DFT results

Ba4BiTe2I (space group I4/mmm) | LDA | shear modulus (Hill average): 17.23 GPa | Young's modulus (Hill average): 44.14 GPa | elastic constant C11: 89.07 GPa | elastic constant C12: 7.21 GPa | elastic constant C13: 7.68 GPa
CaSe (space group #194) | PBEsol | shear modulus (Hill average): 32.46 GPa | Young's modulus (Hill average): 80.44 GPa | elastic constant C11: 88.50 GPa | elastic constant C12: 35.02 GPa | elastic constant C13: 24.72 GPa